First-principles data

DFT (r2SCAN) run on Ni3Ga2S2 (R-3m) finished: ΔHf = -0.42 eV per atom
r2SCAN+rVV10 run on C12H8CuI2N2O4 (P2_1/c) finished: energy separation to the next valence band of the same spin = 0.38 eV
r2SCAN+rVV10 run on HgSrI2 (R-3m) finished: calculated minimum direct band gap with spin-orbit coupling = 3.59 eV
DFT (r2SCAN) run on AuNi4Mn (F-43m) finished: volume per atom = 12.3 Å^3/atom
hybrid DFT (HSE06) run on α-quartz SiO2, N–Cu complex (N_O–Cu_i) (remark: the host may rearrange around N_O–Cu_i(-2)) finished: (0/2-) CTL above the VBM = 6.82 eV, (0/2-) CTL below the CBM = 0.97 eV
r2SCAN + spin-orbit coupling run on PtCa2O4 (Pbam), holes (remark: The undoped crystal's own electrons and holes change the coefficient by 10 μV/K or more up to 10¹⁸ per cm³ at 900 K, and the second set's often at heavier doping and lower temperature too. Those values hang on the gap, and on giving electrons and holes the same relaxation time. r2SCAN usually makes a gap too narrow. HSE06 gives these bands a gap of 2.85 eV) finished: thermopower at 600 K for a doping level of 1e+18 cm⁻³ = 743 μV K⁻¹, thermopower at 600 K for a doping level of 1e+19 cm⁻³ = 545 μV K⁻¹, thermopower at 600 K for a doping level of 1e+20 cm⁻³ = 348 μV K⁻¹, thermopower at 600 K for a doping level of 1e+21 cm⁻³ = 160 μV K⁻¹
r2SCAN+rVV10 run on Au (111) [Fm-3m]/CaPtF6 (11-20) [R-3] interface, coincidence cell 2 finished: minimum interfacial distance = 2.58 Å, interfacial dipole = -0.605 eV
DFT (r2SCAN) run on CaAgAlF6 (P-31c) finished: effective mass of electrons in the (001) plane = 0.63 m_0, electron effective mass along the c axis = 0.62 m_0